First-principles data

Compound  Space group  System  Functional  Remark  Result
Ba2ZnN2  I4/mmm  holes  r2SCAN + SOC  The undoped crystal's own electrons and holes change the coefficient by 10 μV/K or more up to 10¹⁸ per cm³ at 600 K and up to 10¹⁹ at 900 K, and the second set's often at heavier doping and lower temperature too. Those values, of which some even have their sign reversed, hang on the gap, and on giving electrons and holes the same relaxation time. r2SCAN usually makes a gap too narrow. HSE06 gives these bands a gap of 1.21 eV  Seebeck coefficient at 900 K (doping 1e+18 per cm³) -65 μV/K; Seebeck coefficient at 900 K (doping 1e+19 per cm³) 353 μV/K; Seebeck coefficient at 900 K (doping 1e+20 per cm³) 395 μV/K; Seebeck coefficient at 900 K (doping 1e+21 per cm³) 215 μV/K
C15H15NO2  P-1, no. 2  -  r2SCAN+rVV10  -  electron density of states mass 5.1 m_e; effective density of conduction states at 300 K 2.9e+20 per cm³; distance to the next conduction band 0.12 eV; hole mass 14 m_e; hole density of states mass 10 m_e; effective density of valence states at 300 K 8.2e+20 per cm³